PtAl (No. 166)
functional: DFT (LDA)
unit cell volume (hexagonal axes, Z = 3): 86.30 Å³
volume per atom: 14.38 Å³

La₂Co₂Sn (No. 64)
functional: DFT (PBE)
volume of the conventional unit cell: 442.6 Å³
number of formula units Z: 4

HfNb₂Mo (No. 71)
functional: r2SCAN+rVV10
volume of the unit cell: 144.6 Å³
number of atoms in the cell: 8
volume per atom: 18.07 Å³

LaPdSn2 (Cmcm)
functional: HSE12+SOC
cell volume: 399.2 Å³
number of atoms in the cell: 16